Simulation summary

La2Ag3Zn4In (space group No. 115) was studied in r2SCAN, where its unscreened plasma frequency equals 4.30 eV, its root-mean-square Fermi velocity equals 4.52 ×10⁵ m/s, its product of resistivity and mean free path equals 13.0 ×10⁻¹⁶ Ω m², its ħω_p,min equals 2.96 eV, its ħω_p (max) equals 4.83 eV and its resistivity scaling figure of merit ρλ for the best axis equals 10.2 ×10⁻¹⁶ Ω m².

CdI2-type HfS2 was studied in r2SCAN+rVV10, where its formation energy relative to the convex hull equals 0.0 meV/atom, its atomisation energy per atom equals 6.09 eV per atom, its mass density equals 6.00 g/cm3 and its formation energy with SOC equals -1.803 eV per atom. In the lab, it shows a density of 6.03 g/cm³ (hexagonal, theoretical density).

In6WO12(11-20) grown on Y6WO12(11-20) was studied in r2SCAN+rVV10, where its work per unit area to separate the interface into two free surfaces equals 2.80 J/m², its closest atomic contact across the interface equals 2.06 Å and its interface dipole Δ equals 1.55 eV.

Within r2SCAN+rVV10, Ba2AlGeP (space group No. 11) (at 600 kelvin) is found to have a phonon frequency at which cumulative κ_lat reaches 50% of the total of 35 1/cm and a phonon frequency at which cumulative κ_lat reaches 90% of the total of 104 1/cm.

CsTiF4 (space group No. 129) was studied in r2SCAN+U, where its hole effective mass m_h* in the (001) plane equals 11 mₑ.

Pr2Ti2O7 (space group No. 227) was studied in r2SCAN, where its formation energy from the elements equals -3.52 eV per atom.

Within HSE06, Pb7S2Se3Te2 (space group No. 160) is found to have a calculated energy band gap of 1.15 eV.

Within r2SCAN, NaHF2 (space group No. 166) is found to have an absolute value of the nuclear quadrupole coupling constant of hydrogen of 0.058 MHz, a position of the highest-frequency peak in the hydrogen NQR spectrum of 0.044 MHz, a main component V_zz of the EFG tensor at F of 10.3 ×10²¹ V/m² and a F quadrupolar asymmetry parameter η_Q of 0.00.

The point defect Pt_Au in Sr8RhAu2 (space group No. 12) (1 of 6 replaced) was studied in HSE06, where its density of electronic states g(E) within roughly 0.4 eV on either side of the Fermi level equals 0.550 states/eV per atom.

Rb3YI6 (space group No. 148) was studied in LDA, where its lowest optical-branch frequency at the BZ center (negative for an imaginary mode) equals 33.35 1/cm.

The point defect Vac_Sb in InSb2S4Cl (space group No. 12) (Wyckoff site 4i, x = 0.45, y = 0, z = 0.22) was studied in r2SCAN+rVV10 with HSE06 band edges, where its zero-phonon line energy E_ZPL for capture of an electron by the defect with charge +2 equals 1.65 eV, its relaxation energy for electron capture in charge state +2 equals 0.48 eV, its luminescence peak if a centre of charge +2 captures an electron radiatively equals 1.17 eV and its PL band width W(300 K) for electron capture by the +2 state equals 0.39 eV.

Within r2SCAN, BaCaAg2Au2 (space group No. 164) is found to have a CIELAB lightness L* of 82, a CIELAB red-green coordinate a* of -3, a CIELAB b* of 3 and a C* (CIELAB color) of 4.

Within r2SCAN+rVV10 with HSE06 band edges, the point defect Li_Zn in Ba2ZnSb2 (space group No. 72) (under the most favorable growth conditions for the defect) is found to have a formation energy at the VBM for charge state 0 of 0.33 eV and a formation energy at the VBM for charge state -1 of 0.35 eV.

The neutral point defect Vac_Ba in BaPtSn (space group No. 62) was studied in r2SCAN, where its vacancy-induced change in total magnetic moment equals 0.00 μ_B.

An isolated sheet of AcFBrI (space group No. 160) (2-layer) was studied in LDA (VWN), where its calculated energy band gap equals 3.36 eV.

The point defect F_Te in CoGeTe (space group No. 61) (under the most favorable growth conditions for the defect) was studied in r2SCAN with HSE06 band edges, where its formation energy at the VBM for charge state +1 equals 2.03 eV, its formation energy at the VBM for charge state 0 equals 2.25 eV and its formation energy at the VBM for charge state -1 equals 3.22 eV.